Within r2SCAN+rVV10, LaSe2 (P4/nmm, #129) is found to have a shear modulus G of 36.0 GPa, a Young's modulus of 93.1 GPa, a Poisson ratio of 0.29, a crystal density of 6.43 g/cm3, a bulk modulus B of 75.6 GPa and a Ranganathan–Ostoja-Starzewski anisotropy index of 0.16.
SrAl2Ge2 (P-3m1) was studied in r2SCAN meta-GGA, where its shear modulus G equals 45 GPa and its Young's modulus equals 108 GPa.
NbW5Mo2 (I4/mmm) was studied in r2SCAN meta-GGA, where its shear modulus G equals 137 GPa, its Young's modulus equals 354 GPa, its Poisson ratio equals 0.30, its crystal density equals 15.6 g/cm3, its bulk modulus B equals 290 GPa and its Ranganathan–Ostoja-Starzewski anisotropy index equals 0.13.
Within r2SCAN meta-GGA, Si2BP (I212121) is found to have a shear modulus G of 102 GPa and a Young's modulus of 240 GPa.
C2SiSnZr4 (P-6m2, #187) was studied in r2SCAN meta-GGA, where its shear modulus G equals 94.0 GPa, its Young's modulus equals 233 GPa, its Poisson ratio equals 0.24, its crystal density equals 6.49 g/cm3, its bulk modulus B equals 147 GPa and its Ranganathan–Ostoja-Starzewski anisotropy index equals 0.07.
O9Sn3W2 (P2_1/c, #14) was studied in r2SCAN meta-GGA, where its shear modulus G equals 10 GPa and its Young's modulus equals 25 GPa.
rhombohedral Al4C3 was studied in r2SCAN+rVV10, where its shear modulus G equals 124 GPa and its Young's modulus equals 301 GPa.
Within r2SCAN meta-GGA, Cs2O6Se2Sr (R-3m, #166) is found to have a shear modulus G of 15.9 GPa, a Young's modulus of 41.4 GPa, a Poisson ratio of 0.30, a crystal density of 4.48 g/cm3, a bulk modulus B of 33.1 GPa and a Ranganathan–Ostoja-Starzewski anisotropy index of 1.0.
Within r2SCAN meta-GGA, Al5Mn3 (I4/mmm, #139) is found to have a shear modulus G of 86 GPa and a Young's modulus of 200 GPa.
Within r2SCAN meta-GGA, AsORuTb (P4/nmm, #129) is found to have a shear modulus G of 53.1 GPa, a Young's modulus of 138 GPa, a Poisson ratio of 0.30, a crystal density of 8.88 g/cm3, a bulk modulus B of 111 GPa and a Ranganathan–Ostoja-Starzewski anisotropy index of 0.91.
Within r2SCAN+rVV10, GeInLaSe4 (P2_1, #4) is found to have a shear modulus G of 14.3 GPa, a Young's modulus of 36.0 GPa, a Poisson ratio of 0.26, a crystal density of 5.36 g/cm3, a bulk modulus B of 24.4 GPa and a Ranganathan–Ostoja-Starzewski anisotropy index of 0.78.
Mg9SrZn2 (I4_1/amd, #141) was studied in r2SCAN meta-GGA, where its shear modulus G equals 31 GPa and its Young's modulus equals 74 GPa.
CuMnO3SSr2 (P4/nmm, #129) was studied in r2SCAN meta-GGA, where its shear modulus G equals 56.1 GPa, its Young's modulus equals 142 GPa, its Poisson ratio equals 0.27, its crystal density equals 5.29 g/cm3, its bulk modulus B equals 99.7 GPa and its Ranganathan–Ostoja-Starzewski anisotropy index equals 0.22.
Ge2O10Ru3 (P2_1/c, #14) was studied in r2SCAN meta-GGA, where its shear modulus G equals 61 GPa and its Young's modulus equals 157 GPa.
Bi3Sn (R-3m, #166) was studied in r2SCAN+rVV10, where its shear modulus G equals 12.5 GPa, its Young's modulus equals 33.3 GPa, its Poisson ratio equals 0.34, its crystal density equals 9.26 g/cm3, its bulk modulus B equals 31.2 GPa and its Ranganathan–Ostoja-Starzewski anisotropy index equals 3.0.
Within r2SCAN meta-GGA, AuIn4Pd5 (P4/mmm, #123) is found to have a shear modulus G of 30.8 GPa, a Young's modulus of 86.1 GPa, a Poisson ratio of 0.40, a crystal density of 11.5 g/cm3, a bulk modulus B of 140 GPa and a Ranganathan–Ostoja-Starzewski anisotropy index of 5.4.
Within r2SCAN meta-GGA, F8Na3Ta (C2/c, #15) is found to have a shear modulus G of 24.3 GPa, a Young's modulus of 62.8 GPa, a Poisson ratio of 0.29, a crystal density of 4.57 g/cm3, a bulk modulus B of 48.5 GPa and a Ranganathan–Ostoja-Starzewski anisotropy index of 0.38.
Al6Cu3Sc2Zn8 (R-3m, #166) was studied in DFT (PBEsol), where its shear modulus G equals 65 GPa and its Young's modulus equals 161 GPa.
Fe3Ni4Zr2 (C2/m, #12) was studied in r2SCAN meta-GGA, where its shear modulus G equals 60.0 GPa, its Young's modulus equals 160 GPa, its Poisson ratio equals 0.34, its crystal density equals 8.12 g/cm3, its bulk modulus B equals 162 GPa and its Ranganathan–Ostoja-Starzewski anisotropy index equals 3.1.
Al11CaPt (C2/m, #12) was studied in r2SCAN meta-GGA, where its shear modulus G equals 37.0 GPa, its Young's modulus equals 97.5 GPa, its Poisson ratio equals 0.32, its crystal density equals 3.97 g/cm3, its bulk modulus B equals 88.0 GPa and its Ranganathan–Ostoja-Starzewski anisotropy index equals 0.45.
Within r2SCAN meta-GGA, Zn7Al (P-6m2) is found to have a shear modulus G of 29.7 GPa, a Young's modulus of 79.0 GPa, a Poisson ratio of 0.33, a crystal density of 6.81 g/cm3, a bulk modulus B of 68.3 GPa and a Ranganathan–Ostoja-Starzewski anisotropy index of 2.1.
Mn2NbSe6 (C2/m, #12) was studied in r2SCAN+rVV10, where its shear modulus G equals 20.9 GPa, its Young's modulus equals 52.2 GPa, its Poisson ratio equals 0.25, its crystal density equals 5.72 g/cm3, its bulk modulus B equals 30.5 GPa and its Ranganathan–Ostoja-Starzewski anisotropy index equals 2.3.
Within r2SCAN meta-GGA, AuGeLaMg2 (I4mm, #107) is found to have a shear modulus G of 41.6 GPa, a Young's modulus of 104 GPa, a Poisson ratio of 0.25, a crystal density of 6.69 g/cm3, a bulk modulus B of 70.7 GPa and a Ranganathan–Ostoja-Starzewski anisotropy index of 0.03.
Within r2SCAN meta-GGA, Cs3F5Zn (I4/mcm, #140) is found to have a shear modulus G of 12 GPa and a Young's modulus of 31 GPa.